First-principles data

DFT-r2SCAN predicts that MnIrCuGa intermetallic (F-43m, No. 216) has an avg. Bader vol. (Mn) of 10.8 Å3, an avg. Bader vol. (Ir) of 19.8 Å3, an avg. Bader vol. (Cu) of 11.2 Å3 and an avg. Bader vol. (Ga) of 11.9 Å3.
DFT-r2SCAN predicts that the holmium nickel germanide HoNi2Ge2 (I4/mmm, No. 139) has a main component V_zz of the EFG tensor at Ni of 0.66 ×10²¹ V/m², an electric field gradient asymmetry η at the nickel nucleus of 0.00, a modulus of the nickel nuclear quadrupole coupling e²Qq/h of 2.60 MHz, a highest ν_NQR(Ni) of 1.30 MHz, a main component V_zz of the EFG tensor at Ge of 7.41 ×10²¹ V/m² and an electric field gradient asymmetry η at the germanium nucleus of 0.00.
DFT-HSE06 gives a SSe2Zn3(101) slab (Cc, No. 9) (top layer SSe2Zn3, then SSe2Zn3, from the bulk band edges) a VBM depth below vacuum of 6.41 eV.
HSE06 + spin-orbit coupling predicts that free holes in Hf2N2S (P-3m1, No. 164) has a Seebeck coefficient at 900 K and a carrier concentration of 1e+18 cm⁻³ of 550 μV/K, a Seebeck coefficient at 900 K and a carrier concentration of 1e+19 cm⁻³ of 354 μV/K, a Seebeck coefficient at 900 K and a carrier concentration of 1e+20 cm⁻³ of 176 μV/K and a Seebeck coefficient at 900 K and a carrier concentration of 1e+21 cm⁻³ of 72 μV/K.
DFT-r2SCAN gives the gallium aluminum antimonide GaAl3Sb4 (P-43m, No. 215) an average static dielectric constant of 12.5, an average polar optical phonon energy ħω_po of 36 meV and a mean phonon energy of 23 meV.
r2SCAN shifted to the HSE06 gap gives Cs4KAg3F12 (I4/mmm) a theoretical absorption onset energy minus bandgap of 0.20 eV, an E_onset (direct absorption, α = 10/μm) of 1.94 eV, a direct optical absorption coefficient α at λ = 589 nm of 23 per μm and a maximum theoretical PV efficiency for a 0.5-micrometer-thick absorber (direct absorption only) of 23.9 %.
RS-DDH gives BeSe3Te2Zn4 (Imm2, No. 44) a theoretical energy band gap of 2.26 eV.
G0W0 with spin-orbit coupling predicts that Zr3SnO8 (P1) has a theoretical energy band gap of 5.50 eV.
DFT-r2SCAN gives PdPtAu6 (P4/mmm) a volume-normalized absorption cross section of a small nanosphere in water (400–700 nm) of 19 μm²/μm³ and a volume-normalized absorption cross section of a small nanosphere in water (700–1350 nm) of 5.4 μm²/μm³.
When CdSiP2 (I-42d) is measured, the band gap is 2.2 eV. When CdSiP2 (chalcopyrite, I-42d) is measured, the smallest direct gap is 2.75 eV (300 K, electroreflectance). QSGW with the vertex predicts that CdSiP2 (Pna21) has a QP energy gap at the vertex-corrected QSGW level of 2.54 eV and a vertex-corrected QSGW direct band gap of 2.64 eV.
DFT-PBEsol gives TiWCo4Ag2 intermetallic (P-4m2, No. 115) a D(E) averaged from about 0.2 eV below to about 0.2 eV above E_F of 0.438 states/eV per atom.
r2SCAN+U predicts that Cr2O9P2Zn (Pnma, No. 62) has a Zn 3d orbital occupancy per atom of 10, a centre of gravity of the occupied Zn 3d states with respect to the top of the valence band of -6.30 eV, a Cr 3d orbital occupancy per atom of 4.0, a centre of gravity of the occupied Cr 3d states with respect to the top of the valence band of -2.86 eV, a P 3p orbital occupancy per atom of 1.0 and a centre of gravity of the occupied P 3p states with respect to the top of the valence band of -6.97 eV.
DFT-r2SCAN predicts that BaSrPd intermetallic (Imma, No. 74) has a lightness in the CIE L*a*b* color space of 75, a colour parameter a* of 0.00, a CIELAB yellow-blue coordinate b* of 14 and a chroma in the CIE L*a*b* colour space of 14.
DFT-r2SCAN gives Mo3WN2 (Pmm2) (-1% uniaxial strain along [001]) a softest optical mode frequency at q = 0 (negative if unstable) of 129.5 cm-1.
r2SCAN+rVV10 predicts that Cs24O7Te4 (Pm, No. 6) has an exfoliation energy per unit area of 8.5 meV Å⁻².
DFT-r2SCAN predicts that the actinium rhodium plutonium oxide AcRhPuO6 (P312, No. 149) has a magnitude of the Pu spin magnetic moment with spin-orbit coupling of 2.00 μ_B and a total spin magnetic moment with spin-orbit coupling of 1.90 μB per formula unit.